We ran r2SCAN on rhombohedral Sc8CP3Se4 in R-3m, #166 and found that its number of electrons in occupied 3d states per Sc atom is 1.8, its barycentre of the filled part of the Sc 3d band referenced to the Fermi energy is -3.29 eV, its number of electrons in occupied 2p states per C atom is 3.6, its barycentre of the filled part of the C 2p band referenced to the Fermi energy is -2.54 eV, its number of electrons in occupied 3p states per P atom is 4.1 and its barycentre of the filled part of the P 3p band referenced to the Fermi energy is -3.49 eV.